We ran r²SCAN on monoclinic La$_3$Ag$_4$Zn$_2$ intermetallic (C2/m) and found that its resistivity times mean free path along worst axis is 23.4 ×10⁻¹⁶ Ω m².
We ran TM on Te substituting for Sb (site 4 of 4) in In3AlSb4 (R3m) (1 in 16) (remark: doubtful: it includes the strain energy of another functional's geometry) and found that its substitution energy is 0.13 eV.